Simulation summary

formula & symmetry & system & method & remark & result \\
\hline
FeMoO4Cl & P4/nmm & - & r²SCAN+U & - & heat of formation -1.70 eV/atom \\
TaPd8Zn2 & C2/m & - & r2SCAN meta-GGA & - & mean atomic volume 14.8 Å^3/atom \\
Bi7Ta3O18 & P1 & - & r2SCAN meta-GGA & - & α_e 2.44; e⁻ polaron binding energy 154 meV; polaron effective mass m*_p (electron) 1.5 m₀; mean energy of the longitudinal polar phonons 61 meV \\
Rb3SmBi2Te6 & C2/m & - & r²SCAN+rVV10 & - & conduction-band effective mass 0.50 m₀ \\
La10Ga5Br4 & I4/mcm & - & r²SCAN+rVV10 & - & elastic constant C11 86.7 GPa; elastic constant C12 30.2 GPa; elastic constant C13 28.5 GPa; elastic constant C33 78.8 GPa; elastic constant C44 13.2 GPa; elastic constant C66 30.5 GPa \\
C12H22N10O8 & P-1 & - & r²SCAN+rVV10 & - & elastic constant C24 1.8 GPa; elastic constant C25 0.7 GPa; elastic constant C26 -1.8 GPa; elastic constant C34 -5.0 GPa; elastic constant C35 5.9 GPa; elastic constant C36 4.4 GPa \\
TiNiSi-type MnNiSi & - & - & DFT (PBEsol) & - & current-weighted electron mean free path at room temperature 14 nm; conductivity spin polarization (σ_maj − σ_min)/(σ_maj + σ_min) 82 % \\
Cs2Ca3(SO4)4 & P21/c & - & r2SCAN meta-GGA & - & hydrostatic bulk modulus 31.3 GPa \\
NaFeTc2O8 & C2/m & - & HSE06 hybrid DFT & - & largest magnitude of the magnetisation integrated over one Fe-centred atomic sphere 3.48 μ_B; largest magnitude of the magnetisation integrated over one Tc-centred atomic sphere 0.20 μ_B \\
MnVS4 & P2/m & - & r²SCAN+rVV10 & - & magnitude of the V quadrupole coupling constant 5.45 MHz; position of the highest-frequency peak in the vanadium NQR spectrum 1.15 MHz \\
Li4Br3F & Pmn21 & - & r²SCAN shifted to the HSE06 gap & - & refractive index for 589 nm light polarised parallel to the a-axis 1.67; refractive index along the b axis at 589 nm 1.68; RI at 589 nm (along c) 1.69 \\
MgF2(110) [P42/mnm] covered by PrH2(111) [Fm-3m] & - & - & r²SCAN+rVV10 & - & closest atomic contact across the interface 1.94 Å; interfacial dipole shift -0.74 eV \\
Rb2LiRhCl6 & P-3m1 & - & r²SCAN+rVV10 & - & number of 4p electrons per rubidium atom in filled states 6.0; centre of gravity of the occupied Rb 4p states with respect to the top of the valence band -9.45 eV; number of 4d electrons per rhodium atom in filled states 7.6; centre of gravity of the occupied Rh 4d states with respect to the top of the valence band -2.06 eV; number of 3p electrons per chlorine atom in filled states 5.5; centre of gravity of the occupied Cl 3p states with respect to the top of the valence band -2.46 eV \\
Cu8Ag & Immm & - & r2SCAN meta-GGA & - & computed energy gap 0.00 eV \\
V2O2F3 & Cc & - & r²SCAN+U & - & conduction-band effective mass 8.00 m₀ \\
Li3TlTiS4 & P-43m & Al on Ti's site & r²SCAN+rVV10 with HSE06 band edges & further charges may be stable & emission FWHM at room temperature for electron capture in charge state 0 0.51 eV \\